- Mn3CoCu2Al6 (space group P4/mmm, tetragonal): DFT-PBEsol cell volume V (12 atoms) 150.3 Å³